crystal	space group	theory	result
In2TeSe	Cm	PBE+D3(BJ)	cell volume V (24 atoms) 776.1 Å³
cubic MgPtNiAl	F-43m	PET-OMat-S (machine-learned potential)	volume of the unit cell 225.3 Å³; number of atoms in the cell 16
Ag3ZnAl2	Pmmn	r2SCAN	cell volume V (Z = 2) 193.1 Å³
trigonal MgCdS<sub>2</sub>	P3m1	PBE	unit cell volume 196.8 Å³; number of formula units Z 2
cubic Cu<sub>3</sub>Au	Fm-3m	PBE	cell volume 218.4 Å³; number of atoms in the cell 16
trigonal KMgBiCl<sub>6</sub>	P312	PET-MAD-S 1.6 (machine-learned potential)	unit cell volume (9 atoms) 273.0 Å³; volume per atom 30.33 Å³
rhombohedral Pb<sub>3</sub>Si<sub>2</sub>	R-3m	PET-OMat-S (machine-learned potential)	volume of the unit cell (hexagonal axes) 994.0 Å³; number of formula units Z 6
hexagonal LuHBrI	P6<sub>3</sub>mc	rVV10	unit cell volume (8 atoms) 188.7 Å³